When BiTeS (P21/c) is calculated with r²SCAN+rVV10, the unit-cell volume is 359.8 Å³ and the number of formula units Z is 4. When Nb<sub>3</sub>Te<sub>2</sub>I<sub>6</sub> (P3m1) is calculated with r²SCAN+D4, the unit-cell volume is 357.6 Å³, the number of atoms in the cell is 11 and the volume per atom is 32.51 Å³. When PbGe (F-43m) is calculated with PET-OMAD-S (machine-learned potential), the unit-cell volume (8 atoms) is 252.8 Å³. We ran r2SCAN on KBS<sub>2</sub> (R-3c) and found that its unit-cell volume (hexagonal axes) is 1793 Å³ and its number of atoms in the cell is 72. We ran PBE on TaCuO<sub>3</sub> (Cmcm) and found that its unit-cell volume (Z = 4) is 333.2 Å³. We ran r2SCAN on LaCa<sub>6</sub>Sr (C2/m) and found that its unit-cell volume is 713.9 Å³ and its number of atoms in the cell is 16. When SnAl<sub>2</sub>SrO<sub>6</sub> (R32) is calculated with PBEsol, the unit-cell volume (hexagonal axes) is 313.5 Å³ and the number of atoms in the cell is 30. We ran PET-OMat-S (machine-learned potential) on SnSi<sub>3</sub>Ge<sub>4</sub> (P-43m) and found that its unit-cell volume (8 atoms) is 189.8 Å³. When AlSb (Cmcm) is calculated with r2SCAN, the unit-cell volume is 199.7 Å³, the number of formula units Z is 4 and the volume per atom is 24.96 Å³. When ZrGdF<sub>7</sub> (P2<sub>1</sub>) is calculated with r2SCAN, the unit-cell volume (18 atoms) is 287.6 Å³ and the volume per atom is 15.98 Å³. We ran PET-OMAD-S (machine-learned potential) on Zr<sub>2</sub>Nb<sub>4</sub>C<sub>3</sub> (C2/m) and found that its unit-cell volume (18 atoms) is 264.5 Å³. When Ti<sub>2</sub>SnBa<sub>3</sub>O<sub>9</sub> (Amm2) is calculated with MACE-MPA-0+D3(BJ) (machine-learned potential), the unit-cell volume (30 atoms) is 406.4 Å³.